Calculated properties

BeCd₃Te₃S (space group Cm)
functional: r2SCAN
formation energy from the elements: -0.6 eV per atom

PtSeO₃ (space group P2₁/m), holes
functional: r2SCAN with spin–orbit coupling
Seebeck coefficient at room temperature and a carrier concentration of 1e+18 cm⁻³: 666 μV K⁻¹
Seebeck coefficient at room temperature and a carrier concentration of 1e+19 cm⁻³: 469 μV K⁻¹
Seebeck coefficient at room temperature and a carrier concentration of 1e+20 cm⁻³: 280 μV K⁻¹
Seebeck coefficient at room temperature and a carrier concentration of 1e+21 cm⁻³: 125 μV K⁻¹

Bi4In2S9 (space group P-3c1), (0001) surface, ending in Bi over 3 S and Bi, from the bulk band edges
functional: r2SCAN+rVV10
surface ionization potential: 4.7 eV

Ba₂RhRuO₆ (space group C2/m)
functional: r2SCAN
magnetization M: 0.3 μB per atom

La₂Au₄Ge₃Bi (space group P-4m2)
functional: r2SCAN
ρλ figure of merit along the worst transport axis: 43.6 ×10⁻¹⁶ Ω m²

RbSr₂PuO₅ (space group Immm)
functional: r2SCAN+U
formation energy from the elements: -2.9 eV per atom

LaPt₁₀Bi (space group Pmmm)
functional: r2SCAN
distance between nearest platinum atoms: 2.66 Å
distance between the nearest platinum and bismuth atoms: 3.04 Å
distance between the nearest lanthanum and platinum atoms: 3.13 Å

KFe₂Se₃ (space group Cmcm)
functional: r2SCAN+rVV10
mean atomic volume: 25 Å3/atom

Ti3W2MoB4 (space group Amm2)
functional: r2SCAN
electronic density of states at the Fermi level N(EF): 0.32 per eV per atom

K₄BN₂Cl (space group Pmm2)
functional: r2SCAN
mass density: 1.99 g/cm3
decomposition energy ΔEd (compound minus competing phases): 26 meV/atom
E_coh per atom: 3.52 eV per atom

LBGO stillwellite (space group P3₁), H interstitial
functional: r2SCAN with HSE06 band edges
remark: further charges may be stable
charge-state transition level (-/+) referenced to the VBM: 3.49 eV
charge-state transition level (-/+) under the CBM: 2.60 eV

tritin tetraoxide (Sn₃O₄) (space group P2₁/c), Cd atom occupying a Sn lattice site (6-fold site), 1 in 12
functional: r2SCAN+rVV10
energy of substitution: 3.7 eV